First-principles data

We ran DFT-r2SCAN on In4GeS3 in I4/mmm and found that its total magnetic moment is 0.00 μB per formula unit.

When Rb2PbNpBr8 in P2/m is calculated with r2SCAN+U, the total magnetic moment is 3.0 μB per formula unit.

When KLi2P in Pmmn is calculated with DFT-PBE, the total magnetic moment is 0.00 μB per formula unit.

We ran DFT-r2SCAN on La2Pt in P4/mmm (remark: the magnetic order is undecided) and found that its total magnetic moment is 0.2 μB per formula unit.

When In5Sn3 in Pmma is calculated with DFT-r2SCAN, the total magnetic moment is 0.00 μB per formula unit.

We ran r2SCANh on cubic FeV2O4 (remark: in its own antiferromagnetic order) and found that its total magnetic moment is 0.00 μB per formula unit.

When SmCu2Ge2 in I4/mmm is calculated with DFT-PBEsol (remark: not the ground state), the total magnetic moment is 5.68 μB per formula unit.

We ran DFT (LDA) on NbMoO5 in Amm2 and found that its total magnetic moment is 0.00 μB per formula unit.

We ran DFT-r2SCAN on SrCa3Cu2O6 in Cm and found that its total magnetic moment is 0.00 μB per formula unit.

When NaEu(CO3)2 in Pmc21 is calculated with DFT-r2SCAN, the total magnetic moment is 6.0 μB per formula unit.

We ran DFT-r2SCAN on Zr2TiMoSi2 in P-4m2 and found that its total magnetic moment is 0.00 μB per formula unit.

When UPb3 in P4/mmm is calculated with DFT-PBEsol, the total magnetic moment is 0.00 μB per formula unit.

When Fe2PtAu in P4/mmm is calculated with DFT-HSE06, the total magnetic moment is 6.81 μB per formula unit.

When TlPVO4 in C2/c is calculated with DFT-r2SCAN, the total magnetic moment is 0.00 μB per formula unit.

We ran r2SCAN+rVV10 on orthorhombic GeS and found that its total magnetic moment is 0.00 μB per formula unit.

We ran DFT-r2SCAN on BaCu2Se2 in Pnma and found that its total magnetic moment is 0.00 μB per formula unit.

We ran DFT-r2SCAN on Mg3Hf3Os2In2 in P4/mmm and found that its total magnetic moment is 0.00 μB per formula unit.

We ran BLYP on MnFePd6 in P4/mmm and found that its total magnetic moment is 8.68 μB per formula unit.

When P4S9 in P21/c is calculated with r2SCAN+rVV10, the total magnetic moment is 0.00 μB per formula unit.

We ran DFT-r2SCAN on NaGa4SiP3 in Cm and found that its total magnetic moment is 0.00 μB per formula unit.

We ran DFT-r2SCAN on YFe2CAs in Cmcm and found that its total magnetic moment is 0.00 μB per formula unit.

When MgNdPtGe2 in I-4m2 is calculated with PBEsol+SOC (remark: another spin order may be lower), the total magnetic moment is 3.33 μB per formula unit.

We ran DFT-r2SCAN on Nb3MnC in P4/nmm and found that its total magnetic moment is 0.00 μB per formula unit.

When ScAlO3 in Cmcm is calculated with DFT-r2SCAN, the total magnetic moment is 0.00 μB per formula unit.